- MgZnGe2O6 [C2/c]: r2SCAN shortest Ge–O distance 1.72 Å, shortest Zn–O distance 1.98 Å, shortest Mg–O distance 2.06 Å
- Sr2Mg3O5 [Immm], +1.6% uniaxial strain along [001]: r2SCAN average volume per atom 13 Å³ per atom